Computed values

Calculations on TaN(101̄1) (P6̄2m) deposited on orthorhombic ZnSiN₂(010) with r2SCAN+rVV10 with HSE06 band edges (remark: this method failed a lab check: a barrier's change between two metals on one substrate) yield an electron barrier of 1.61 eV and a hole barrier of 3.27 eV.

With r2SCAN+rVV10 with HSE06 band edges, we obtain for P21/m MoTe2(001) on P42/nmc HfO2(101) (remark: this method failed a lab check: a barrier's change between two metals on one substrate) an electron barrier of 3.28 eV and a hole barrier of 3.02 eV.

With r2SCAN+rVV10 with HSE06 band edges, we obtain for cubic Ba₃SnO(100) deposited on orthorhombic Sb₂Se₃(100) (remark: this method failed a lab check: a barrier's change between two metals on one substrate) an electron barrier of 0.0712 eV and a hole barrier of 1.27 eV.

Calculations on the NiGe/InGaAs₂(001) metal-semiconductor junction with r2SCAN with HSE06 band edges (remark: this method failed a lab check: a barrier's change between two contacts on one III–V crystal; this method failed a lab check: a barrier's change between two nitrides or other such compounds on Si or Ge) yield an electron barrier of -0.0823 eV and a hole barrier of 0.601 eV.

Calculations on the Ni₃Ge/4H-SiC(0001̄) metal-semiconductor junction with r2SCAN with HSE06 band edges (remark: this method failed its lab check) yield an electron barrier of 0.98 eV and a hole barrier of 2.15 eV.

With r2SCAN with HSE06 band edges, we obtain for TaN on O-terminated diamond(110) (remark: this method failed its lab check) an electron barrier of 3.19 eV and a hole barrier of 2.10 eV.

Calculations on Au(111) on wurtzite-type BeO(112̄0) with r2SCAN+rVV10 with HSE06 band edges yield an electron barrier of 6.03 eV.

Calculations on fcc Co(111) deposited on rhombohedral InF₃(0001) with r2SCAN+rVV10 with HSE06 band edges (remark: this method failed a lab check: a barrier's change between two metals on one substrate) yield an electron barrier of 0.980 eV and a hole barrier of 5.46 eV.

Calculations on a-Hf₀.₇Al₀.₃O₁.₃₅N₀.₃₄ on an InP substrate with r2SCAN with hybrid band edges (remark: a learned potential made the glass; this method failed its lab check) yield an electron barrier of 2.353 eV and a hole barrier of 1.218 eV.

With r2SCAN+rVV10 with HSE06 band edges, we obtain for cubic TiW(100) [bcc (100)] deposited on monoclinic MgV₂O₆(001) (remark: this method failed a lab check: a barrier's change between two metals on one substrate) an electron barrier of 0.694 eV and a hole barrier of 3.29 eV.

Calculations on Fm-3m Ir(100) on I41/a CaMoO4(001) with r2SCAN+rVV10 with HSE06 band edges (remark: this method failed a lab check: a barrier's change between two metals on one substrate) yield an electron barrier of 0.855 eV and a hole barrier of 3.96 eV.

With r2SCAN+rVV10 with HSE06 band edges, we obtain for Pd(001) on TiO2(101) (anatase structure) an electron barrier of 0.48 eV. As measured, Pd on TiO2 has a Schottky barrier for electrons of 0.67 eV (initial value in air, before hydrogen exposure).